## ordered Ge₀.₂Si₀.₈ (No. 5), V_Ge× defect, supercell of 30 atoms, under germanium-rich conditions
MACE-MPA-0 (machine-learned potential) results
energy of formation: 2.6 eV

## AsPb (No. 225)
PBEsol with the coupling to phonons results
γ: 3.26 mJ/(mol K²)

## CSTi₂ (No. 194)
DFT (PBEsol) results
300 K nanowire resistivity for a square cross section 8 nm on a side: 42.0 uOhm cm

## T2-Al₂C₂Mg (No. 164)
r²SCAN, with polar phonons by Feynman's polaron results
large-polaron mass m_pol (electrons): 0.429 m0
Fröhlich polaron mass for holes: 0.780 m0

## Cs₂GeP₂ (No. 72)
r2SCAN meta-GGA results
calculated density: 3.84 g/cm3
decomposition energy ΔE_d (compound minus competing phases): -22 meV/atom
energy of cohesion: 2.92 eV atom⁻¹

## Cu₂P₂Sr (No. 139), using the SrCu₂As₂ cell parameters
r2SCAN meta-GGA results
electronic DOS in a window of about ±0.2 eV centered on the Fermi energy: 0.381 states/eV per atom

## H₇RhSr (No. 160)
DFT-LDA results
calculated density: 3.33 g/cm3

## stannic fluoride (No. 139), atomically thin sheet, number of layers: 2
MACE-MPA-0+D3(BJ) (machine-learned potential) results
cleaving energy: 0.2 J m⁻²

## half-Heusler ScNiSb (F-43m), -1.2% uniaxial strain along [001]
WC results
calculated minimum vertical band gap: 1.297 eV

## Cl₇Cu₂Nb (No. 1)
r²SCAN+D4 results
decomposition energy ΔE_d (compound minus competing phases): 20 meV/atom

## HfZrO2(TeO3)2 (P21), (100) surface
DD-RSH-CAM, with the vacuum from r²SCAN+rVV10 results
E_vac − E_VBM (DD-RSH-CAM): 6.99 eV
surface electron affinity χ calculated with DD-RSH-CAM: 1.16 eV

## ZrS2 (P-3m1)
vdW-DF2 results
lowest optical-branch frequency at the BZ center (negative for an imaginary mode): 115.5 cm-1

## cubic barium metastannate
r2SCAN meta-GGA results
total magnetic moment per atom: 0.0 μ_B/atom

## A15 AuTa₃ (No. 223)
DFT (PBE) results
formation energy: 0.0 eV atom⁻¹

## hexagonal lanthanum oxysulphide
DFT (PBEsol) results
electron effective mass m*: 0.93 m0

## rubidium metaperiodate (No. 88)
r2SCAN meta-GGA results
calculated smallest direct gap: 3.27 eV